PBE+U run on calcium iron vanadium oxide Ca4FeVO8 (space group Cmmm) finished: unit cell volume = 348.6 Å³, number of atoms in the cell = 28, volume per atom = 12.45 Å³